Rb4SiCN4 [C2/m, no. 12] | PET-MAD-S 1.6 (machine-learned potential) | lowest optical phonon at the zone centre (negative if imaginary): 49.71 cm⁻¹
Ta2HfSiC4 [P3m1, no. 156] | r²SCAN | lowest optical phonon at the zone centre (negative if imaginary): 48.45 cm⁻¹
RbInAsH [P3m1, no. 156] | optPBE-vdW | lowest optical phonon at the zone centre (negative if imaginary): 67.06 cm⁻¹
MgHg2Zn3Te6 [P3m1, no. 156] | r²SCAN | lowest optical phonon at the zone centre (negative if imaginary): 16.82 cm⁻¹ | mean lattice thermal conductivity at 300 K: 1.965 W/(m K) | lattice thermal conductivity across the c axis at 300 K: 2.379 W/(m K) | mean lattice thermal conductivity at 300 K with a single isotope of each element: 1.998 W/(m K)
ZnHgS2 [Pmn21], +0.75% biaxial strain in the (001) plane | r²SCAN | lowest optical phonon at the zone centre (negative if imaginary): 15.83 cm⁻¹
La4SiGeS2 [I-4m2] | PET-OMat-S (machine-learned potential) | lowest optical phonon at the zone centre (negative if imaginary): 80.63 cm⁻¹
LiSr2AgO4 [P4/mmm, no. 123], -3% uniaxial deformation along [001] | rVV10 | lowest optical phonon at the zone centre (negative if imaginary): 109.2 cm⁻¹
AuCrO2 [P63/mmc, no. 194] | LDA+U (remark: not the ground state) | lowest optical phonon at the zone centre (negative if imaginary): 56.75 cm⁻¹
CaZn3In [I4mm, no. 107] | SevenNet-l3i5 (machine-learned potential) | lowest optical phonon at the zone centre (negative if imaginary): 30.03 cm⁻¹
CaOF [C2/m] | PBEsol | lowest optical phonon at the zone centre (negative if imaginary): 144.7 cm⁻¹ | mean electronic relative permittivity: 2.745 | mean lattice thermal conductivity at 300 K: 8.488 W/(m K) | mean lattice thermal conductivity at 300 K with a single isotope of each element: 8.539 W/(m K) | long-wavelength refractive index (mean over directions): 1.657
PdSnIn2 [Cmmm, no. 65] | r²SCAN | lowest optical phonon at the zone centre (negative if imaginary): -46.95 cm⁻¹
C15 NbCo2, +2% uniaxial deformation along [111] | PBEsol | lowest optical phonon at the zone centre (negative if imaginary): -82.03 cm⁻¹
HgZn2SSe2 [P3m1, no. 156] | PBEsol+D3 | lowest optical phonon at the zone centre (negative if imaginary): 10.91 cm⁻¹
TaNbO2Br4I2 [Cm, no. 8] | rVV10 | lowest optical phonon at the zone centre (negative if imaginary): -90.13 cm⁻¹
K2SnH6 [Fm-3m, no. 225] | PBEsol | lowest optical phonon at the zone centre (negative if imaginary): 114.9 cm⁻¹
Hf2TiSiO8 [I-4m2, no. 119], at a pressure of 6 GPa | r²SCAN | lowest optical phonon at the zone centre (negative if imaginary): 92.13 cm⁻¹ | mean lattice thermal conductivity at 300 K: 5.665 W/(m K) | lattice thermal conductivity across the c axis at 300 K: 5.670 W/(m K) | lattice thermal conductivity along the c axis at 300 K: 5.655 W/(m K) | mean lattice thermal conductivity at 300 K with a single isotope of each element: 5.679 W/(m K)
CdHg2ZnS4 [Cm, no. 8] | Stillinger-Weber (force field) | lowest optical phonon at the zone centre (negative if imaginary): 62.28 cm⁻¹
spinel Ni2GeO4, at a pressure of 12 GPa | rigid-ion Morse (force field) | lowest optical phonon at the zone centre (negative if imaginary): 180.9 cm⁻¹
ScZnGaAl [Pmmm] | SevenNet-l3i5 (machine-learned potential) | lowest optical phonon at the zone centre (negative if imaginary): 100.3 cm⁻¹
PbSn3Te3Se [Amm2, no. 38] | r²SCAN | lowest optical phonon at the zone centre (negative if imaginary): -59.56 cm⁻¹
ZrSn2S2Se4 [P3m1, no. 156] | rVV10 | lowest optical phonon at the zone centre (negative if imaginary): 19.82 cm⁻¹
open-framework Si (Si24) [Cmcm, no. 63], -1% (010) biaxial strain | SevenNet-0 (machine-learned potential) | lowest optical phonon at the zone centre (negative if imaginary): 51.73 cm⁻¹
Al6N5P [P31m, no. 157], +2.4% (0001) biaxial strain | PBEsol | lowest optical phonon at the zone centre (negative if imaginary): 200.0 cm⁻¹ | mean lattice thermal conductivity at 300 K: 49.30 W/(m K) | lattice thermal conductivity across the c axis at 300 K: 45.60 W/(m K) | lattice thermal conductivity along the c axis at 300 K: 56.69 W/(m K) | mean lattice thermal conductivity at 300 K with a single isotope of each element: 49.31 W/(m K)
La2NiZn [Amm2], -1.5% biaxial strain in the (001) plane | HSE06 | lowest optical phonon at the zone centre (negative if imaginary): 43.19 cm⁻¹